When monoclinic zinc germanium diphosphide [C2] is calculated with MACE-MPA-0 (machine-learned potential), the cell volume is 164.8 Å³ and the number of atoms in the cell is 8. We ran r2SCAN meta-GGA on Sn3CO8 [C2] and found that its unit cell volume is 293.9 Å³, its number of formula units Z is 2 and its volume per atom is 12.25 Å³. We ran r2SCAN meta-GGA on tetragonal AgHfNTi2 [P4/mmm] and found that its unit-cell volume (5 atoms) is 75.70 Å³. We ran DFT (PBE) on cubic ordered CsCd0.5Hg0.5Cl3 [Fm-3m] and found that its volume of the conventional unit cell (40 atoms) is 1236 Å³. We ran DFT-LDA on monoclinic ordered Sn0.625Ge0.375O [Cm] and found that its volume of the conventional unit cell (32 atoms) is 502.2 Å³ and its volume per atom is 15.69 Å³. We ran HSE06+D3 on PbSnS2 [P21/c] and found that its unit cell volume is 382.9 Å³ and its number of atoms in the cell is 16. When tetragonal Ca2F6O4TeY4 [I4/mmm] is calculated with r2SCAN meta-GGA, the volume of the conventional unit cell is 512.4 Å³ and the number of atoms in the cell is 34. When monoclinic CeK3S6Y2 [C2/m] is calculated with r²SCAN+rVV10, the unit cell volume is 631.4 Å³ and the number of atoms in the cell is 24. We ran r²SCAN+U+rVV10 on monoclinic Cl6MnRbV [C2] and found that its conventional cell volume (18 atoms) is 509.9 Å³. We ran r2SCAN meta-GGA on hexagonal RbTaTe3 [P6_3/mmc] and found that its unit-cell volume is 357.1 Å³, its number of formula units Z is 2 and its volume per atom is 35.71 Å³. We ran r²SCANh on rhombohedral CoH4HfTi [R3m] and found that its unit cell volume (hexagonal axes, 21 atoms) is 193.0 Å³. We ran r²SCAN+D3(BJ)-ATM+SOC on Hg3As2Br2 [P-1] and found that its conventional cell volume is 210.9 Å³ and its number of atoms in the cell is 7.